Computed values

orthorhombic InYBa2S5 in Cmc21; r2SCAN and r2SCAN+rVV10; electronic part of the relative permittivity (εel): 5.34; ionic contribution to the dielectric constant: 7.38; refr. index: 2.31; linear birefringence: 0.063; sub-bandgap reflectance: 0.157; electronic polarisability: 33.7 Å³ per formula unit
monoclinic MoDyO4F in P21/c; r2SCAN; electronic part of the relative permittivity (εel): 3.50; ionic contribution to the dielectric constant: 6.36; refr. index: 1.87; linear birefringence: 0.048; sub-bandgap reflectance: 0.092; electronic polarisability: 10.6 Å³ per formula unit
triclinic NbMgYBaO6 in P1; HSE06; electronic part of the relative permittivity (εel): 4.10; refr. index: 2.03; linear birefringence: 0.048; sub-bandgap reflectance: 0.115; electronic polarisability: 15.5 Å³ per formula unit
rhombohedral LaSrAsS in R3m; HSE06; electronic part of the relative permittivity (εel): 7.33; refr. index: 2.71; linear birefringence: 0.229; sub-bandgap reflectance: 0.212; electronic polarisability: 18.6 Å³ per formula unit
SrRuO3 in Cm; PBEsol+U; electronic part of the relative permittivity (εel): 11.9; ionic contribution to the dielectric constant: 21.4; refr. index: 3.45; linear birefringence: 1.739; sub-bandgap reflectance: 0.303; electronic polarisability: 11.8 Å³ per formula unit